First-principles data

- rhombohedral LaGaO$_{3}$ (R-3c, no. 167), Ga and La on each other's sites, charge: 0: r2SCAN site-exchange energy for two neighboring atoms 5.13 eV